Computed values

| Compound | Symmetry | Theory | Remark | Result |
|---|---|---|---|---|
| Fe-Ni-Pt compound Fe4Ni2Pt | C2/m | r2SCAN meta-GGA | - | volume of the conventional unit cell (Z = 2) 170.8 Å³ |
| BaMg3Al2Si2O10F2 | P-1 | r2SCAN meta-GGA | - | unit cell volume 244.0 Å³; number of formula units Z 1; volume per atom 12.20 Å³ |
| Hf2TaGe6 (hafnium tantalum germanide) | C222 | DFT (PBEsol) | - | volume of the unit cell (Z = 2) 300.3 Å³ |
| monoclinic Li2TiO3 | - | r2SCAN+U | - | unit cell volume 423.8 Å³; number of formula units Z 8 |
| Pd-Au-In-Sn compound Pd2Au2In3Sn | Amm2 | DFT (PBEsol) | - | volume of the conventional unit cell (32 atoms) 623.8 Å³ |
| CuInS2 | C2/m | PET-MAD-S 1.6 (machine-learned potential) | - | cell volume V 141.6 Å³; number of formula units Z 2 |
| Cd5HgSe3Te3 | Cm | r2SCAN meta-GGA | - | cell volume V (24 atoms) 771.1 Å³ |
| RbVN2 (rubidium vanadium nitride) | I-42d | DFT (PBEsol) | - | cell volume (Z = 4) 269.2 Å³ |
| La-Co-Au-Ga compound LaCoAuGa2 | P4/nmm | HSE06 hybrid DFT | - | unit cell volume (10 atoms) 189.1 Å³ |
| Mg-Ni-Ga compound Mg3Ni4Ga2 | C2/m | r2SCAN meta-GGA | - | cell volume V 270.7 Å³; number of formula units Z 2 |
| Ir-Rh-Zn compound IrRh2Zn | I4/mmm | SevenNet-0 (machine-learned potential) | doubtful: it relaxed to a cell whose proportions differ from the given one's by over 8% | cell volume (Z = 2) 114.0 Å³ |
| BaTcSi (barium technetium silicide) | P4/nmm | optB86b-vdW | - | conventional cell volume 145.8 Å³; number of formula units Z 2 |
| Ti-Zn-Sn compound Ti6ZnSn | Pm-3 | rVV10 | - | unit cell volume 138.3 Å³; number of formula units Z 1 |
| BaSrO2 (barium strontium oxide) | R-3m | PBE+D3(BJ) | - | cell volume (hexagonal axes) 325.3 Å³; number of atoms in the cell 12 |
| Rb4Re2O9 (rubidium rhenium oxide) | C2 | r2SCAN meta-GGA | - | unit cell volume (30 atoms) 570.9 Å³; volume per atom 19.03 Å³ |
| TaAsO5 | P4/n | r2SCAN+D3(BJ) | - | volume of the conventional unit cell (Z = 2) 170.9 Å³; volume per atom 12.21 Å³ |